Formula	Symmetry	System	Functional	Remark	Result	measured
tetragonal SrCu4BiP2	P4/mmm	-	r²SCAN	-	K_0 70 GPa	-
Rb3Nd2TmTe6	C2/m	-	r2SCAN+rVV10	-	b-axis electron effective mass 0.44 m_e; effective electron mass in the a direction 0.44 m_e; out-of-plane (⊥ ab) electron effective mass m* 0.74 m_e	-
La10Si8O3 (10-10) [P6/mmm] deposited on GeSe (100) [Pnma]	-	-	r2SCAN+rVV10	this method failed a lab check: work of separation	W_sep 1.30 J m⁻²	-
La4MgAg3	Pmmm	-	r²SCAN	-	G 17.0 GPa; elastic modulus 45.6 GPa; Poisson's ratio ν 0.34; volumetric mass density 6.56 g cm⁻³; bulk modulus 48.1 GPa; universal elastic anisotropy (A_U) 1.3	-
tetragonal Mn3CoNi2	P4/mmm	-	MEAM (force field)	-	volume 11.6 Å³ per atom	-
tetragonal TiAl2	I4/mmm	Hg substitutional on Al (HgAl), 1 in 18	GGA-PBEsol	-	substitutional energy 0.39 eV	-
rhombohedral AgAsS2	R-3	-	r2SCAN shifted to the HSE06 gap	-	real part of the refractive index at 589 nm with the electric field perpendicular to c 3.17; index of refraction for c-polarized light (589 nm) 2.73	refractive index 2.6 (trechmannite, single crystal, at 589 nm, in the basal plane), refractive index 2.6 (trechmannite, at 671 nm, lithium light)
monoclinic FePaV2O8	Cm	-	r2SCAN+U	-	b-axis electron effective mass 4.6 m_e; conduction-band effective mass along the bc-plane normal 5.3 m_e; electron effective mass m_e* along the c direction 15 m_e	-
rhombohedral Co3AgCu2Au2	R3m	-	SevenNet-0 (machine-learned potential)	-	ΔH_f 0.26 eV/atom	-
W (110) [Im-3m] deposited on Cr3C2 (001) [Pnma]	-	-	r2SCAN+rVV10	-	W_sep 5.87 J m⁻²; shortest film–substrate distance 2.22 Å; contact potential difference 0.238 eV	-
monoclinic NiPd2Bi4	C2/m	-	r²SCAN	-	elastic stiffness C44 37.4 GPa; elastic stiffness C55 26.5 GPa; elastic stiffness C66 24.9 GPa; elastic stiffness C15 -15.8 GPa; elastic stiffness C25 8.1 GPa; elastic stiffness C35 12.6 GPa	-
orthorhombic Ag3RhHfO5	Cmcm	-	r²SCAN	the magnetic order is undecided	site magnetic moment (max.) 0.43 μB; saturation magnetisation μ_0M_s 0.00 T; magnitude of the spin polarization at the Fermi level 0.00 %; lowest energy among non-FM spin configurations, referenced to FM -1 meV per magnetic atom	-
MoSeS3Cl	P-1	-	r2SCAN+rVV10 shifted to the HSE06 gap	-	refractive index at 589 nm at 12° to the c axis 2.72; refractive index at 589 nm nearly normal to the ac plane 3.25; index of refraction at 589 nm along a principal axis tilted 4° from a 3.32	-
andalusite (Al2SiO5)	-	+3.6% shear strain between [100] and [001]	optPBE-vdW	-	hole eff. mass (directional harmonic avg.) 3.300 m_e	-
trigonal Ga3Al3P2Sb4	P3m1	-	PET-OMat-S (machine-learned potential)	without LO-TO splitting	highest-frequency Γ mode without LO–TO splitting 404 1/cm	-
orthorhombic Ca3SnH2	Cmcm	negative charge carriers (e⁻)	HSE06 + SOC	-	thermoelectric power at 300 K and a carrier density of 1e+18 cm⁻³ -363 μV K⁻¹; thermoelectric power at 300 K and a carrier density of 1e+19 cm⁻³ -176 μV K⁻¹; thermoelectric power at 300 K and a carrier density of 1e+20 cm⁻³ -51 μV K⁻¹	-
orthorhombic LaRuSn2	Cmcm	-	r²SCAN	-	volumetric mass density 8.40 g cm⁻³; energy above the lowest-energy combination of other phases 18 meV per atom; cohesive energy of the solid 4.77 eV/atom; density of states at the Fermi level 0.51 per eV per atom	-
a-As34Se32S34	-	-	r2SCAN with HSE06's shift	a learned potential made the glass; this method failed a lab check: Tauc gap, between like materials	calculated Tauc band gap 1.762 eV	-
tetragonal Au5Bi4	I4/mmm	-	r²SCAN	-	NN Au–Bi separation 2.86 Å	-
Ba3Ca	P4/mmm	(110) surface, 10.1 Å film	HSE	-	calculated band gap 0.00 eV	-
Ge2TeSe	R-3m	-	r2SCAN+rVV10	-	volumetric mass density 6.05 g cm⁻³; energy above the lowest-energy combination of other phases 75 meV per atom; cohesive energy of the solid 3.40 eV/atom	-
In8As7P	F-43m	electrons	r2SCAN + SOC	The undoped crystal's own electrons and holes change the coefficient by 10 μV/K or more up to 10¹⁸ per cm³ at 600 K and up to 10¹⁸ at 900 K, and the second set's often at heavier doping and lower temperature too. Those values hang on the gap, and on giving electrons and holes the same relaxation time. r2SCAN usually makes a gap too narrow. HSE06 gives these bands a gap of 0.47 eV	thermoelectric power at 300 K and a carrier density of 1e+18 cm⁻³ -78 μV K⁻¹; thermoelectric power at 300 K and a carrier density of 1e+19 cm⁻³ -33 μV K⁻¹	-
rhombohedral Mn6Co3Sn7	R-3m	-	r²SCAN	-	site magnetic moment (max.) 3.60 μB; saturation magnetisation μ_0M_s 0.00 T; magnitude of the spin polarization at the Fermi level 2 %; lowest energy among non-FM spin configurations, referenced to FM -47 meV per magnetic atom	-
monoclinic Cd2Sn2As2BiSb	C2	+2.4% uniaxial strain along [100], other dimensions held	PBE0	-	calculated minimum direct band gap 0.509 eV; energy difference ΔE with respect to the unstrained lattice 4.107 meV per atom; uniaxial stress σ (positive in tension) 1.688 GPa	-